Calculated properties

| formula | symmetry | method | result |
|---|---|---|---|
| BaPb3SeS3 | I4/mmm | SevenNet-0 (machine-learned potential) | cell volume 946.3 Å³; number of formula units Z 4 |
| Fe2 Mn1 | Fmmm | MEAM (force field) | cell volume (12 atoms) 142.7 Å³ |